Task: estimate the HSE06 result for BaCaPtO₃ in C2/m, monoclinic.
Answer: cell volume V (24 atoms) 368.7 Å³ and volume per atom 15.36 Å³

Q: What does SevenNet-0 (machine-learned potential) give for CdHg3S3Se in R3m?
A: The unit cell volume (hexagonal axes, 24 atoms) is 535.7 Å³.

Task: estimate the PBE+U result for La₄Mn₃O₁₂ in R3̄, rhombohedral.
Answer: unit cell volume (hexagonal axes) 686.3 Å³ and number of atoms in the cell 57

Task: estimate the PBE+U result for CuCrF₄ in I4₁md, tetragonal.
Answer: cell volume 301.0 Å³, number of formula units Z 4 and volume per atom 12.54 Å³

Task: estimate the r2SCAN+rVV10 result for CaPtSn in Pnma, orthorhombic.
Answer: volume of the unit cell (Z = 4) 265.0 Å³

Task: estimate the PBEsol result for CsRb₃Pt₂Bi₄ in Amm2, orthorhombic.
Answer: conventional cell volume (20 atoms) 740.3 Å³

Q: What does HISS give for MnAu₂ in I4/mmm, tetragonal?
A: The volume of the conventional unit cell (Z = 2) is 103.5 Å³.

Q: What does r²SCAN give for Ag₃GaAl₄ in Pmn2₁, orthorhombic?
A: The volume of the conventional unit cell (16 atoms) is 278.4 Å³.

Q: What does PET-OMat-S (machine-learned potential) give for Ba₂LaTaO₆ in R3̄, rhombohedral?
A: The volume of the unit cell (hexagonal axes, Z = 3) is 497.2 Å³.

Q: What does MACE-MPA-0 (machine-learned potential) give for YSc3In2P2N4 in C2/m?
A: The volume of the conventional unit cell is 362.1 Å³ and the number of formula units Z is 2.

Task: estimate the MACE-MPA-0 (machine-learned potential) result for BiPb₂NbO₆ in P4/mmm, tetragonal.
Answer: volume of the conventional unit cell (10 atoms) 156.7 Å³

Q: What does MACE-MPA-0+D3(BJ) (machine-learned potential) give for Sr₂ZrPbO₆ in Fm3̄m, cubic?
A: The cell volume (Z = 4) is 597.6 Å³.

Task: estimate the rVV10 result for PbSnCl₄ in P4/nmm, tetragonal.
Answer: unit-cell volume (Z = 2) 321.0 Å³

Task: estimate the r²SCAN result for Ag₆AsPO₈ in R3, rhombohedral.
Answer: unit cell volume (hexagonal axes) 675.8 Å³, number of atoms in the cell 48 and volume per atom 14.08 Å³

Task: estimate the PET-OMAD-S (machine-learned potential) result for Lu₃N₂ in P3̄m1, trigonal.
Answer: volume of the conventional unit cell (Z = 1) 79.86 Å³

Task: estimate the r²SCAN result for LaZnAl in Pnma, orthorhombic.
Answer: unit cell volume (Z = 4) 276.4 Å³

Q: What does mBEEF give for NbWMo₂ in P4/mmm, tetragonal?
A: The unit cell volume is 63.31 Å³ and the number of atoms in the cell is 4.

Q: What does r2SCAN+rVV10 give for Ru2I5Cl in Amm2?
A: The conventional cell volume (16 atoms) is 503.8 Å³ and the volume per atom is 31.49 Å³.

Q: What does PET-OMAD-S (machine-learned potential) give for ZrCuAg₂ in I4̄m2, tetragonal?
A: The cell volume is 132.7 Å³ and the number of formula units Z is 2.

Q: What does PW91 give for TaTiSi in P3m1, trigonal?
A: The volume of the conventional unit cell (3 atoms) is 50.57 Å³.

Q: What does r²SCAN give for Sc₃NiPd₂Al₃ in P6̄2m, hexagonal?
A: The cell volume (Z = 1) is 152.1 Å³.

Q: What does MACE-MPA-0 (machine-learned potential) give for Tl2CdSnTe4 in I-42m?
A: The unit cell volume is 563.5 Å³ and the number of atoms in the cell is 16.

Q: What does LDA give for beta-molybdenum monoboride in Cmcm, orthorhombic?
A: The cell volume V is 80.34 Å³, the number of formula units Z is 4 and the volume per atom is 10.04 Å³.

Q: What does HSE12s give for Y₃AuZn₂ in P3̄m1, trigonal?
A: The conventional cell volume (Z = 1) is 140.0 Å³.

Q: What does PET-OMat-S (machine-learned potential) give for Y₂CdCu₃ in P4mm, tetragonal?
A: The unit cell volume (Z = 1) is 116.5 Å³ and the volume per atom is 19.42 Å³.

Task: estimate the r²SCAN result for Ni₆Be₂H₃ in P4/mmm, tetragonal.
Answer: unit cell volume 82.50 Å³ and number of atoms in the cell 11

Task: estimate the r²SCAN result for cubic caesium lead chloride in Pm3̄m, cubic.
Answer: unit cell volume 182.6 Å³, number of formula units Z 1 and volume per atom 36.52 Å³

Q: What does r2SCAN+rVV10 give for K2CoO3 in Cmcm?
A: The conventional cell volume is 350.2 Å³ and the number of atoms in the cell is 24.

Task: estimate the r²SCAN result for K₂PbSc₂O₆ in C2/m, monoclinic.
Answer: volume of the conventional unit cell 341.0 Å³ and number of atoms in the cell 22

Task: estimate the r2SCAN+rVV10 result for LiIn₂GaAs₂Se₂ in P4̄m2, tetragonal.
Answer: cell volume V 203.8 Å³ and number of formula units Z 1

Q: What does r2SCAN+rVV10 give for CaAu₂Sb₂ in P2₁/m, monoclinic?
A: The unit cell volume (10 atoms) is 248.7 Å³.

Task: estimate the PBE+U result for InFeF4 in C2/c.
Answer: cell volume V (Z = 4) 379.2 Å³